AuBaBiPtSb (P2_1/m) by r2SCAN+rVV10 => N(EF) including spin-orbit coupling 0.27 per eV per atom
Bi2Ca2CsK (P4mm) by r2SCAN+rVV10 => formation energy per atom -0.89 eV atom⁻¹